PET-OMAD-S (machine-learned potential) gives the indium aluminum phosphide InAl₂P₃ (P3m1, trigonal) a unit cell volume of 132.1 Å³ and a number of atoms in the cell of 6.

PET-OMat-S (machine-learned potential) predicts that Cu4InSn2Sb (Pmm2) has a unit cell volume of 149.5 Å³ and a number of formula units Z of 1.

PET-OMat-S (machine-learned potential) predicts that the titanium platinum silicide TiPtSi (F-43m, cubic) has a unit cell volume (12 atoms) of 204.9 Å³.

AM05 predicts that LiZnP (lithium zinc phosphide) (F-43m, cubic) has a unit cell volume (Z = 4) of 182.4 Å³.

DFT-r2SCAN predicts that In₂GeS₄ (C2/m, monoclinic) has a unit cell volume (Z = 2) of 313.0 Å³ and a volume per atom of 22.36 Å³.

HSEsol predicts that InTeS (P2₁/c, monoclinic) has a unit cell volume (12 atoms) of 323.8 Å³.

PET-OMat-S (machine-learned potential) gives the tantalum hafnium titanium silicide Ta₃Hf₃Ti₂Si₈ (Pmm2, orthorhombic) a unit cell volume of 261.7 Å³, a number of atoms in the cell of 16 and a volume per atom of 16.36 Å³.

PET-OMat-S (machine-learned potential) gives the Au-Pb compound AuPb (P6₃/mmc, hexagonal) a unit cell volume of 106.3 Å³ and a number of atoms in the cell of 4.

r²SCAN+rVV10 gives the gallium chromium selenide GaCrSe₃ (Pnma, orthorhombic) a unit cell volume (Z = 4) of 471.2 Å³.

DFT-PBEsol gives the tungsten germanide W₅Ge (Cmmm, orthorhombic) a unit cell volume of 185.3 Å³ and a number of atoms in the cell of 12.

DFT-r2SCAN predicts that AlTaO₄ (aluminum tantalate) (Pbcn, orthorhombic) has a unit cell volume of 240.0 Å³ and a number of formula units Z of 4.

DFT-HSE06 gives the scandium manganese ruthenium silicide ScMnRuSi₂ (I-4m2, tetragonal) a unit cell volume of 154.5 Å³ and a number of formula units Z of 2.